First-principles data

compound & symmetry & method & colour CIELAB (L*) & colour CIELAB (a*) & colour CIELAB (b*) & colour CIELAB (C*) \\
\hline
orthorhombic Sr$_2$Pt$_2$In & #71 & r2SCAN & 76 & -1 & 12 & 12 \\
tetragonal TaPd$_4$Cu$_3$ & #139 & r2SCAN & 83 & 1 & -2 & 2 \\
orthorhombic ZrTaIr$_2$ & #38 & r2SCAN & 77 & -2 & 0.00 & 2 \\
rhombohedral Sr$_2$Ag$_{12}$Ga$_5$ & #166 & r2SCAN & 89 & -1 & 8 & 8 \\
orthorhombic YIrCu & #74 & r2SCAN & 81 & -1 & 2 & 3 \\
tetragonal PdCu$_4$Zn$_4$ & #139 & r2SCAN & 87 & 8 & 22 & 24 \\
tetragonal Ta$_2$Pt$_9$In & #123 & r2SCAN & 81 & -1 & -2 & 3 \\
Zr6IrBi2 & #189 & r2SCAN & 78 & -1 & 5 & 6 \\
monoclinic CaYAg$_6$ & #12 & r2SCAN & 81 & 2 & 2 & 3 \\
orthorhombic In$_4$Bi & #64 & r2SCAN+rVV10 & 91 & 1 & 0.00 & 1 \\
A15 V$_3$Ga & - & r2SCAN & 80 & -2 & 1 & 2 \\
tetragonal Mg$_2$ZnIn & #123 & r2SCAN & 91 & -3 & -3 & 4 \\
orthorhombic Zr$_5$Sn & #65 & r2SCAN & 78 & -1 & -3 & 3 \\
hexagonal Sc$_3$Mg$_3$Pt$_2$Au & #189 & r2SCAN & 83 & 0.00 & 8 & 8 \\
hexagonal Pt$_4$Sb$_3$As & #187 & r2SCAN & 86 & 1 & 6 & 6 \\
cubic Sc$_4$CO$_3$ & #221 & r2SCAN & 59 & 36 & 11 & 38 \\
orthorhombic Ti$_6$IrC$_4$ & #63 & r2SCAN & 76 & -1 & 1 & 1 \\
tetragonal VRh$_6$Al & #123 & r2SCAN & 89 & -1 & 1 & 1 \\
Ca3Pt2Au & P4/mmm & r2SCAN & 86 & 1 & 10 & 10 \\
tetragonal Nb$_5$Mo$_4$Rh & #123 & r2SCAN & 82 & 3 & 4 & 5 \\
orthorhombic Ti$_2$Cu$_3$Ga$_3$ & #47 & r2SCAN & 72 & 1 & 0.00 & 1 \\
trigonal CoIr$_2$ & #164 & r2SCAN & 88 & 3 & 3 & 4 \\
tetragonal BaGaAl$_3$ & #107 & r2SCAN & 82 & -2 & -2 & 2 \\
orthorhombic Sr$_3$Ag$_3$Au$_8$ & #71 & r2SCAN & 82 & 2 & 11 & 12 \\
cubic YPdPt$_4$ & #216 & r2SCAN & 84 & -4 & 2 & 5 \\
tetragonal Pt$_9$Al$_2$Sb & #123 & r2SCAN & 83 & -2 & 1 & 2 \\
tetragonal Sr$_5$AgIn$_4$ & #123 & r2SCAN & 80 & 5 & 1 & 5 \\
hexagonal HfZrBiAs & #187 & r2SCAN & 73 & 3 & -5 & 5 \\
cubic Zr$_3$InB & #221 & r2SCAN & 77 & -1 & -10 & 10 \\
tetragonal Ca$_2$Pt$_4$CuGe$_3$ & #115 & r2SCAN & 79 & 0.00 & 10 & 10 \\
tetragonal PdPtGa$_4$ & #123 & r2SCAN & 86 & 2 & 26 & 26 \\
YTi2CoIr & I4mm & r2SCAN & 75 & 1 & -1 & 1 \\